First-principles data

* Bi2OS2 [P4/nmm]: r2SCAN+SOC (remark: The undoped crystal's own electrons and holes change the coefficient by 10 μV/K or more up to 10¹⁸ per cm³ at 600 K and up to 10¹⁹ at 900 K, and the second set's often at heavier doping and lower temperature too. Those values, of which some even have their sign reversed, hang on the gap, and on giving electrons and holes the same relaxation time. r2SCAN usually makes a gap too narrow. HSE06 gives these bands a gap of 0.64 eV) intrinsic S at 300 K -112 μV K⁻¹, intrinsic S at 600 K -64 μV K⁻¹, intrinsic S at 900 K -55 μV K⁻¹
* stannite-type Cu2Se4SiZn: HSE06+SOC intrinsic S at 900 K -532 μV K⁻¹
* BaAu2S2 [I41/amd]: r2SCAN+SOC intrinsic Seebeck coefficient along the a axis at 900 K -92 μV K⁻¹, intrinsic c-axis thermopower at 900 K -1011 μV K⁻¹
* BiInSe2 [C2/m]: HSE06+SOC undoped Seebeck coefficient along the best-conducting direction at 300 K 62 μV K⁻¹, undoped Seebeck coefficient along the best-conducting direction at 600 K 100 μV K⁻¹, undoped Seebeck coefficient along the best-conducting direction at 900 K 114 μV K⁻¹, Seebeck coefficient S of the undoped material at 300 K along the axis of second-highest conductivity -30 μV K⁻¹, Seebeck coefficient S of the undoped material at 600 K along the axis of second-highest conductivity -55 μV K⁻¹, Seebeck coefficient S of the undoped material at 900 K along the axis of second-highest conductivity -74 μV K⁻¹
* As2STe2 [P-1, triclinic]: r2SCAN+SOC (remark: The undoped crystal's own electrons and holes change the coefficient by 10 μV/K or more up to 10¹⁹ per cm³ at 600 K and up to 10²⁰ at 900 K, and the second set's often at heavier doping and lower temperature too. Those values, of which some even have their sign reversed, hang on the gap, and on giving electrons and holes the same relaxation time. r2SCAN usually makes a gap too narrow. HSE06 gives these bands a gap of 0.74 eV) thermopower S at 300 K (undoped, direction of third-highest electrical conductivity) -368 μV K⁻¹, thermopower S at 600 K (undoped, direction of third-highest electrical conductivity) -161 μV K⁻¹, thermopower S at 900 K (undoped, direction of third-highest electrical conductivity) -69 μV K⁻¹
* Ca4BiSbO [I4mm]: r2SCAN+SOC (remark: The undoped crystal's own electrons and holes change the coefficient by 10 μV/K or more up to 10¹⁸ per cm³ at 900 K, and the second set's often at heavier doping and lower temperature too. Those values hang on the gap, and on giving electrons and holes the same relaxation time. r2SCAN usually makes a gap too narrow. HSE06 gives these bands a gap of 1.09 eV) intrinsic Seebeck coefficient along the a axis at 600 K -134 μV K⁻¹, intrinsic Seebeck coefficient along the a axis at 900 K -96 μV K⁻¹, intrinsic c-axis thermopower at 600 K 245 μV K⁻¹, intrinsic c-axis thermopower at 900 K 209 μV K⁻¹
* MgTa2N4 [Cmcm]: r2SCAN+SOC (remark: The undoped crystal's own electrons and holes change the coefficient by 10 μV/K or more up to 10¹⁸ per cm³ at 900 K, and the second set's often at heavier doping and lower temperature too. Those values hang on the gap, and on giving electrons and holes the same relaxation time. r2SCAN usually makes a gap too narrow. HSE06 gives these bands a gap of 1.29 eV) intrinsic S at 600 K 26 μV K⁻¹, intrinsic S at 900 K -59 μV K⁻¹
* OZn [P6_3mc, hexagonal]: r2SCAN+SOC (remark: The undoped crystal's own electrons and holes change the coefficient by 10 μV/K or more up to 10¹⁸ per cm³ at 900 K, and the second set's often at heavier doping and lower temperature too. Those values hang on the gap, and on giving electrons and holes the same relaxation time. r2SCAN usually makes a gap too narrow. HSE06 gives these bands a gap of 2.45 eV) intrinsic Seebeck coefficient along the a axis at 900 K -512 μV K⁻¹, intrinsic c-axis thermopower at 900 K -549 μV K⁻¹
* BeLiP [P4/nmm, tetragonal]: r2SCAN+SOC intrinsic Seebeck coefficient along the a axis at 900 K -30 μV K⁻¹, intrinsic c-axis thermopower at 900 K 67 μV K⁻¹
* Ba2OSnSr [Imma, orthorhombic]: r2SCAN+SOC (remark: The undoped crystal's own electrons and holes change the coefficient by 10 μV/K or more up to 10¹⁹ per cm³ at 300 K, up to 10²⁰ at 600 K and up to 10²⁰ at 900 K, and the second set's often at heavier doping and lower temperature too. Those values, of which some even have their sign reversed, hang on the overlap, and on giving electrons and holes the same relaxation time. r2SCAN can close a real gap. HSE06 gives these bands no gap) intrinsic S at 300 K -19 μV K⁻¹, intrinsic S at 600 K 6 μV K⁻¹, intrinsic S at 900 K 10 μV K⁻¹
* ScSrTe4Y [P2/m, monoclinic]: HSE06+SOC intrinsic S at 600 K 66 μV K⁻¹, intrinsic S at 900 K 6 μV K⁻¹